| formula | symmetry | method | hole polaron binding energy (Fröhlich model) [meV] | large-polaron binding energy for electrons [meV] |
|---|---|---|---|---|
| ScAlCO | P63mc | DFT-r2SCAN | 93 | 87 |
| Bi2O2Se | I4/mmm | DFT-r2SCAN | 63 | 28 |